Calculated properties

## TaSe$_{2}$ [C2/m]
DFT (r2SCAN) results
formation energy: -0.92 eV atom⁻¹

## SrMgAsH [P3m1]
DFT (r2SCAN) results
formation energy: -0.95 eV atom⁻¹

## Pb$_{3}$La$_{5}$N [I4/mcm]
DFT (PBE) results
formation energy: -0.83 eV atom⁻¹

## MoWNSi [Pmm2]
r2SCAN+SOC results
formation energy: -0.11 eV atom⁻¹

## 4H-SiC [P6$_{3}$mc]
r2SCANh results
formation energy: -0.32 eV atom⁻¹
lab value: formation enthalpy = -66.6 kJ/mol (4H)

## MoCsCl$_{3}$ [P$\bar{6}$m2]
r2SCAN+rVV10 results
formation energy: -1.48 eV atom⁻¹

## UAgLi$_{2}$O$_{4}$ [I4/mmm]
r2SCAN+U results
formation energy: -2.36 eV atom⁻¹

## trigonal scandium indium fluoride (ScInF6) [P312]
r2SCAN+rVV10 results
formation energy: -3.41 eV atom⁻¹